DFT results

Calculations on CoSi3P3 (P21) with r2SCAN yield a stiffness coefficient c44 of 88.3 GPa, a stiffness coefficient c55 of 111 GPa, a stiffness coefficient c66 of 73.2 GPa, a stiffness coefficient c15 of -0.8 GPa, a stiffness coefficient c25 of -3.6 GPa and a stiffness coefficient c35 of -0.5 GPa.

Calculations on C10H5F3N4S (P-1) with r2SCAN+rVV10 yield a stiffness coefficient c44 of 3.9 GPa, a stiffness coefficient c55 of 13.2 GPa, a stiffness coefficient c66 of 8.9 GPa, a stiffness coefficient c14 of -0.6 GPa, a stiffness coefficient c15 of 1.7 GPa and a stiffness coefficient c16 of -7.3 GPa.